formula & symmetry & system & method & remark & result & measured \\
\hline
Li3BO3 & P21/c & Li vacancy, site 4e at 0.22 0.02 0.89 & r²SCAN with HSE06 band edges & further charges may be stable & charge-state transition level (0/−1) referenced to the VBM 1.75 eV; charge-state transition level (0/−1) under the CBM 5.52 eV & - \\
quartz (SiO$_{2}$) & P3$_{2}$21, no. 154 & K–C defect pair ($\mathrm{K_{i}}$–$\mathrm{C_{O}}$) & PBE0 & C_O–K_i(+3) may not be converged; C_O–K_i(+2) may not be converged; the host may rearrange around C_O–K_i(+3) & charge-state transition level (+3/+2) referenced to the VBM 1.31 eV & - \\
4H-SiC & - & Cr on the Si site (CrSi), 2b site (1/3, 2/3, 0.25) & r²SCAN with HSE06 band edges & - & charge-state transition level (+2/+1) referenced to the VBM 0.10 eV; charge-state transition level (+2/+1) under the CBM 3.05 eV; charge-state transition level (+1/0) referenced to the VBM 0.51 eV; charge-state transition level (+1/0) under the CBM 2.64 eV; charge-state transition level (0/−1) referenced to the VBM 2.68 eV; charge-state transition level (0/−1) under the CBM 0.46 eV & SiC (4H, P63mc): defect level below the conduction band 0.15 eV (for Cr, donor), defect level below the conduction band 0.18 eV (for Cr, acceptor, cubic site, DLTS and radiotracer), defect level below the conduction band 0.74 eV (for Cr, acceptor, Cr3 centre, DLTS and radiotracer) \\
orthorhombic Li$_{2}$PdO$_{2}$ & Immm, no. 71 & interstitial Pd ($\mathrm{Pd_{i}}$) & r²SCAN with HSE06 band edges & - & charge-state transition level (−1/−2) referenced to the VBM 2.81 eV; charge-state transition level (−1/−2) under the CBM 0.39 eV & - \\
orthorhombic AgIn$_{2}$SbTe$_{2}$ & Cmc2$_{1}$, no. 36 & Mg on the In site (MgIn) & HSE06 hybrid DFT & - & charge-state transition level (0/−1) referenced to the VBM 0.07 eV; charge-state transition level (0/−1) under the CBM 0.40 eV & - \\
orthorhombic NaCuZrS$_{3}$ & Cmcm, no. 63 & Cu vacancy defect (VCu) & HSE06 hybrid DFT & - & charge-state transition level (0/−1) referenced to the VBM 0.00 eV; charge-state transition level (0/−1) under the CBM 1.40 eV & - \\
tetragonal CuIn$_{3}$P$_{2}$Te$_{2}$ & P-4m2, no. 115 & In-on-Cu antisite defect (InCu) & r²SCAN+rVV10 with HSE06 band edges & further charges may be stable & charge-state transition level (+2/+1) referenced to the VBM 0.77 eV; charge-state transition level (+2/+1) under the CBM 0.03 eV; charge-state transition level (+1/0) referenced to the VBM 0.80 eV; charge-state transition level (+1/0) under the CBM 0.01 eV & - \\
Li2C6H4O8S2·2H2O & P-1 & Cl on O's site, site 2i at 0.11 0.86 0.65 & HSE06 hybrid DFT & - & charge-state transition level (+1/0) referenced to the VBM 2.21 eV; charge-state transition level (+1/0) under the CBM 1.97 eV; charge-state transition level (0/−1) referenced to the VBM 2.85 eV; charge-state transition level (0/−1) under the CBM 1.33 eV & - \\
Ba5Sb4 & Cmce & C on Sb's site, site 8f at 0 0.11 0.61 & HSE06 hybrid DFT & - & charge-state transition level (0/−1) referenced to the VBM 0.52 eV; charge-state transition level (0/−1) under the CBM 0.21 eV & - \\
monoclinic Ba$_{2}$Sc$_{2}$(B$_{2}$O$_{5}$)(BO$_{3}$)$_{2}$ & C2/c, no. 15 & interstitial O ($\mathrm{O_{i}}$) & r²SCAN with HSE06 band edges & further charges may be stable & charge-state transition level (0/−2) referenced to the VBM 2.27 eV; charge-state transition level (0/−2) under the CBM 3.05 eV & - \\
AgCdInSe3 & Cm & Y on Cd's site & HSE06 hybrid DFT & - & charge-state transition level (+1/0) referenced to the VBM 0.73 eV; charge-state transition level (+1/0) under the CBM 0.01 eV & - \\
rhombohedral Ba$_{2}$Mg(BO$_{3}$)$_{2}$ & R-3m, no. 166 & Be on the B site (BeB) & r²SCAN with HSE06 band edges & further charges may be stable & charge-state transition level (0/−1) referenced to the VBM 1.32 eV; charge-state transition level (0/−1) under the CBM 5.28 eV & - \\
Ag2MgSnS4 & P-42m & N on S's site & DD-RSH-CAM & - & charge-state transition level (0/−1) referenced to the VBM 1.17 eV; charge-state transition level (0/−1) under the CBM 0.99 eV & - \\
wollastonite (CaSiO$_{3}$) & P-1, no. 2 & N on the O site (NO), site multiplicity 2, Wyckoff letter i, coordinates 0.27, 0.32, 0.28 & HSE06 hybrid DFT & - & charge-state transition level (+2/+1) referenced to the VBM 0.63 eV; charge-state transition level (+2/+1) under the CBM 6.03 eV; charge-state transition level (+1/0) referenced to the VBM 1.42 eV; charge-state transition level (+1/0) under the CBM 5.24 eV; charge-state transition level (0/−1) referenced to the VBM 2.78 eV; charge-state transition level (0/−1) under the CBM 3.88 eV & - \\
cubic CsK$_{2}$Sb & Fm-3m, no. 225 & Ba on the K site (BaK) & HSE06 hybrid DFT & - & charge-state transition level (+1/0) referenced to the VBM 1.76 eV; charge-state transition level (+1/0) under the CBM 0.01 eV & - \\
cubic BAs & - & vacancy–Si defect pair (VAs–SiAs) & r2SCAN meta-GGA & Si_As–v_As(0) can rearrange into a lower defect; Si_As–v_As(-1) can rearrange into a lower defect & charge-state transition level (0/−1) referenced to the VBM 0.80 eV & - \\
orthorhombic Hg$_{2}$BeTe$_{3}$ & Cmc2$_{1}$, no. 36 & Gd on the Hg site (GdHg) & r²SCAN+rVV10 with HSE06 band edges & 4f levels left out & charge-state transition level (+1/0) referenced to the VBM 1.21 eV; charge-state transition level (+1/0) under the CBM 0.01 eV & - \\
tetragonal LiCuO & I4/mmm, no. 139 & N on the O site (NO) & HSE06 hybrid DFT & - & charge-state transition level (0/−1) referenced to the VBM 1.00 eV; charge-state transition level (0/−1) under the CBM 1.29 eV & - \\
monoclinic Cu$_{3}$Ga$_{3}$Te$_{4}$Se$_{2}$ & C2, no. 5 & Mg on the Cu site (MgCu), direct coordinates 0.04 0 0.29, Wyckoff symbol 4c & HSE06 hybrid DFT & - & charge-state transition level (+1/0) referenced to the VBM 1.31 eV; charge-state transition level (+1/0) under the CBM 0.00 eV & - \\
Sn(PF6)F & P1 & interstitial Cu & HSE06 hybrid DFT & - & charge-state transition level (+3/+2) referenced to the VBM 0.42 eV; charge-state transition level (+3/+2) under the CBM 5.82 eV; charge-state transition level (+2/+1) referenced to the VBM 1.57 eV; charge-state transition level (+2/+1) under the CBM 4.67 eV; charge-state transition level (+1/−1) referenced to the VBM 4.31 eV; charge-state transition level (+1/−1) under the CBM 1.94 eV & - \\
amorphous HfSiO$_{4}$ & - & Nb on the Si site (NbSi), mean value for the sites sampled & r2SCAN meta-GGA & the same calculation in HSE06 failed its lab check; a learned potential made the glass & charge-state transition level (+1/0) referenced to the VBM 3.15 eV; charge-state transition level (0/−1) referenced to the VBM 3.86 eV & - \\
chalcopyrite ZnSiAs$_{2}$ & I-42d, no. 122 & As-on-Zn antisite defect (AsZn) & r²SCAN with HSE06 band edges & - & charge-state transition level (+2/+1) referenced to the VBM 0.18 eV; charge-state transition level (+2/+1) under the CBM 1.58 eV; charge-state transition level (+1/0) referenced to the VBM 1.12 eV; charge-state transition level (+1/0) under the CBM 0.65 eV; charge-state transition level (0/−1) referenced to the VBM 1.29 eV; charge-state transition level (0/−1) under the CBM 0.48 eV & - \\
P-Cu$_{2}$MoS$_{4}$ & - & H interstitial ($\mathrm{H_{i}}$) & DD-RSH-CAM & - & charge-state transition level (+1/0) referenced to the VBM 0.99 eV; charge-state transition level (+1/0) under the CBM 1.27 eV & - \\
calcite-type InBO$_{3}$ & R-3c, no. 167 & B vacancy defect (VB) & r²SCAN with HSE06 band edges & further charges may be stable & charge-state transition level (+2/+1) referenced to the VBM 1.00 eV; charge-state transition level (+2/+1) under the CBM 3.70 eV; charge-state transition level (+1/−1) referenced to the VBM 2.61 eV; charge-state transition level (+1/−1) under the CBM 2.09 eV; charge-state transition level (−1/−2) referenced to the VBM 2.91 eV; charge-state transition level (−1/−2) under the CBM 1.79 eV & - \\
orthorhombic Sr$_{2}$TbAlSe$_{5}$ & Cmc2$_{1}$, no. 36 & Al vacancy defect (VAl) & r²SCAN+rVV10 with HSE06 band edges & further charges may be stable; 4f levels left out & charge-state transition level (+1/−1) referenced to the VBM 0.89 eV; charge-state transition level (+1/−1) under the CBM 1.57 eV; charge-state transition level (−2/−3) referenced to the VBM 1.88 eV; charge-state transition level (−2/−3) under the CBM 0.58 eV & - \\
amorphous Zr2Al2O7 & - & interstitial Cu, mean over sites & HSE06 hybrid DFT & this method failed its lab check; a learned potential made the glass & charge-state transition level (+3/+2) referenced to the VBM 0.47 eV; charge-state transition level (+3/+2) under the CBM 4.81 eV; charge-state transition level (+2/+1) referenced to the VBM 2.16 eV; charge-state transition level (+2/+1) under the CBM 3.11 eV; charge-state transition level (0/−1) referenced to the VBM 4.10 eV; charge-state transition level (0/−1) under the CBM 1.18 eV & - \\
triclinic C$_{16}$H$_{13}$ClO$_{2}$S & P-1, no. 2 & N on the O site (NO), site multiplicity 2, Wyckoff letter i, coordinates 0.16, 0.33, 0.49 & r²SCAN+rVV10 with HSE06 band edges & further charges may be stable & charge-state transition level (0/−1) referenced to the VBM 1.50 eV; charge-state transition level (0/−1) under the CBM 1.98 eV & - \\
rhombohedral RbSmO$_{2}$ & R-3m, no. 166 & H interstitial ($\mathrm{H_{i}}$) & r²SCAN with HSE06 band edges & 4f levels left out & charge-state transition level (+1/−1) referenced to the VBM 3.53 eV; charge-state transition level (+1/−1) under the CBM 1.40 eV & - \\
Ba2GeO4 & P21/c & N on O's site, site 4e at 0.23 0.18 0.93 & HSE06 hybrid DFT & - & charge-state transition level (+3/+2) referenced to the VBM 1.08 eV; charge-state transition level (+3/+2) under the CBM 4.75 eV; charge-state transition level (0/−1) referenced to the VBM 2.50 eV; charge-state transition level (0/−1) under the CBM 3.33 eV & - \\
wurtzite BeO & - & F on the O site (FO) & PBE0 & some electrons of F_O(-3) may be the host's own & charge-state transition level (−1/−3) referenced to the VBM 9.30 eV & - \\
monoclinic BaSi$_{7}$N$_{10}$ & Pc, no. 7 & O on the N site (ON), crystallographic site 2a located at 0.22, 0.16, 0.34 & HSE06 hybrid DFT & - & charge-state transition level (+1/−1) referenced to the VBM 4.23 eV; charge-state transition level (+1/−1) under the CBM 1.04 eV & - \\
zinc-blende ZnS & F-43m, no. 216 & F on the S site (FS) & r²SCAN with HSE06 band edges & - & charge-state transition level (+1/−1) referenced to the VBM 2.55 eV; charge-state transition level (+1/−1) under the CBM 0.82 eV & - \\